First-principles data

Pu3As2O2 in C2/m
functional: DFT-r2SCAN
computed whole band gap of the insulating spin: 1.37 eV